Within r2SCAN and r2SCAN+rVV10, Mg5TeSe4 (I-4m2) is found to have a high-frequency dielectric constant of 4.42, a lattice contribution to the static dielectric constant of 2.38, a refractive index of 2.10, an optical birefringence of 0.000, a normal-incidence reflectivity from ε_∞ of 0.126 and an electronic part of the polarisability (α_el) of 34.9 Å³ per formula unit. Sc3Ni4Sn4 (Immm) was studied in r2SCAN meta-GGA, where its average Bader charge of Sc equals 1.52 e, its average Bader charge of Ni equals -0.60 e and its average Bader charge of Sn equals -0.54 e. GaBeSiP3 (P1) was studied in r2SCAN+rVV10, where its volume equals 17.7 Å³ per atom. NdKSiS4 (P21) was studied in r2SCAN+rVV10, where its average Bader charge of K equals 0.85 e, its average Bader charge of Nd equals 1.99 e, its average Bader charge of Si equals 2.71 e and its average Bader charge of S equals -1.39 e. Mn2I3Br (P3m1) was studied in HSE06 hybrid DFT, where its calculated minimum direct band gap equals 3.51 eV and its calculated E_g (with SOC) equals 2.80 eV. Within HSE06 hybrid DFT, neutral Ni on the Nb site (Ni_Nb) (14-fold site) in Ni2Nb3 (I4/mmm) (25-atom cell) is found to have a density of states within about 0.4 eV of the Fermi energy of 0.712 states/eV per atom. Within HSE06 + SOC, electrons in Cs2PtI6 (Fm-3m) is found to have a thermopower at 900 K for a doping level of 1e+18 cm⁻³ of -559 μV/K, a thermopower at 900 K for a doping level of 1e+19 cm⁻³ of -407 μV/K, a thermopower at 900 K for a doping level of 1e+20 cm⁻³ of -217 μV/K and a thermopower at 900 K for a doping level of 1e+21 cm⁻³ of -62 μV/K. Within r2SCAN+rVV10, BTe (P-3m1) is found to have a theoretical density of 5.44 g/cm³ and an E_coh per atom of 4.27 eV/atom. Tl2PbPu3O12 (C2) was studied in r2SCAN shifted to the HSE06 gap, where its calculated energy difference ΔE (absorption onset minus band gap) equals 0.01 eV, its lowest photon energy with direct absorption coefficient α_dir ≥ 10 μm⁻¹ equals 2.51 eV, its direct contribution to the absorption coefficient at 589 nm equals 0.00 per μm and its ideal solar cell efficiency η (thickness L = 0.5 μm, direct absorption) equals 12.4 %. LiSrAl3N4 (P-1) (on the r2SCAN structure) was studied in LC-ωPBE, where its calculated energy gap equals 9.23 eV. In the lab, it shows an optical gap of 4.7 eV. InGa2UCl8 (P2/m) was studied in HSE06 hybrid DFT, where its calculated minimum direct band gap equals 1.65 eV. Within GGA-PBEsol, AlNaMg2Se4 (I-42m) (on the lattice of Mg2AgAlSe4) is found to have an elastic stiffness constant C33 of 58.79 GPa, an elastic stiffness constant C44 of 17.84 GPa, a VRH Poisson's ratio of 0.406, a longitudinal wave speed c_L in a polycrystal of 4.444 km s⁻¹, a polycrystalline transverse sound velocity of 1.764 km s⁻¹ and a Debye temperature Θ_D from the average sound velocity of 203.2 K. Within r2SCAN meta-GGA, Gd3SbO7 (Cmcm) (face: (0 1 1), rich: Sb) is found to have a surface formation energy of the most stable termination of the (011) facet at the upper limit of the antimony chemical potential of 1.00 J m⁻². HfVO4 (C2/m) was studied in r2SCAN+U (remark: the magnetic order is undecided), where its site magnetic moment (max.) equals 0.74 μB, its saturation magnetisation μ_0M_s equals 0.15 T and its E(lowest non-FM order) − E(FM) equals 0.0 meV per magnetic atom. B6As (0001)/CaTe (100), coincidence cell 2 was studied in r2SCAN+rVV10 with HSE06 band edges, where its valence band offset of B6As with respect to CaTe equals -0.477 eV and its conduction band offset of B6As with respect to CaTe equals 0.890 eV. Within GGA-PBE, C14 Os2Y is found to have a net spin moment of 0.00 μ_B/atom. Within r2SCAN meta-GGA, Lu4Ir7Ge6 (Im-3m) is found to have a Drude plasma frequency of 2.7 eV, a r.m.s. band velocity at the Fermi level of 0.39 ×10⁶ m/s, a ħω_ln of 16 meV, an α²F(ω)/ω-weighted RMS phonon energy of 18 meV, a product λ⟨ω²⟩ of electron-phonon coupling strength and mean-square phonon energy of 76 meV² and an energy below which phonons contribute 50% of the EPC constant λ of 16 meV. Al2TiSi (I4/mmm) was studied in DFT-LDA, where its minimum optical phonon frequency ω_min at the Γ point (imaginary modes negative) equals 198.1 1/cm. Al3CuSc2 (R-3m) was studied in r2SCAN meta-GGA, where its theoretical density equals 3.806 g/cm³, its mean nearest-neighbour (NN) spacing equals 2.734 Å, its lattice constant a equals 5.326 Å, its unit-cell parameter c equals 12.49 Å and its mean bond length between the Cu site and its 6 nearest neighbours equals 2.588 Å. Within r2SCAN meta-GGA, Pt2ScCa2 (C2/c) is found to have a formation energy per atom of -0.96 eV/atom. Within a fit to the RPA's screening (on r2SCAN's bands), cinnabar-type mercuric selenide is found to have an inverse screening radius of 1.22 Å⁻¹. SiGe (Amm2) was studied in GFN1-xTB (tight binding), where its volume equals 23.1 Å³ per atom. Within r2SCAN meta-GGA, FeY2LaSr (P4/mmm) is found to have a per-atom electron population of the occupied Fe(3d) states of 6.9 and a Fe 3d-band center vs. E_F (occupied states) of -1.60 eV. C18H24CuN12O10V2 (P-1) was studied in r2SCAN+rVV10, where its ⟨V_Bader⟩(Cu) equals 9.5 Å³, its ⟨V_Bader⟩(V) equals 7.1 Å³, its ⟨V_Bader⟩(C) equals 10.6 Å³, its ⟨V_Bader⟩(O) equals 14.4 Å³, its ⟨V_Bader⟩(N) equals 13.6 Å³ and its ⟨V_Bader⟩(H) equals 5.1 Å³. Within r2SCAN+rVV10 with HSE06 band edges, Sn on the As site (Sn_As) in monoclinic silicon monoarsenide (C2/m) (site 4i at 0.04 0 0.32) is found to have a (−1/0) defect level above the top of the valence band of 0.08 eV and a (−1/0) defect level below the bottom of the conduction band of 1.44 eV. Within r2SCAN+U, CrV3O8 (Cm) is found to have a volume of 11.3 Å³ per atom. Within r2SCAN+U, Co2V3WP6O24 (P1) is found to have an effective valence band density of states (300 K) of 6.1e+20 cm⁻³, a valence-band separation E_v1 − E_v2 within the VBM spin channel of 0.14 eV and a ΔE to VB top of opposite spin of 0.06 eV. Within r2SCAN meta-GGA, CuAgO2 (C2/m) is found to have an opaque-surface solar absorptance α_sol of 62 %, a luminous transmittance of a 10 nm thick film of 48 %, a hyperbolic spectral bandwidth Δ(ħω) of 0.00 eV and a mean imaginary part of the interband dielectric function from 800 to 2500 nm of 13. Hf on the Sb site (Hf_Sb) in famatinite-type Cu3SbSe4 (1 in 4) was studied in GGA-PBEsol, where its density of states within about 0.4 eV of the Fermi energy equals 0.418 states/eV per atom. N on the S site (N_S) in AuAsS (Pca21) was studied in r2SCAN+rVV10 with HSE06 band edges, where its number of unpaired electrons (q = 0) equals 1 and its number of unpaired electrons (q = -1) equals 0.00. Within r2SCAN meta-GGA, Hf3Ir2PdAl3 (P-62m) is found to have a calculated E_g (with SOC) of 0.00 eV. NbRh5Zn2 (I4/mmm) was studied in r2SCAN meta-GGA, where its L* value equals 84, its a* equals 1, its yellowness (b*) equals 0.00 and its CIELAB chroma C* equals 1.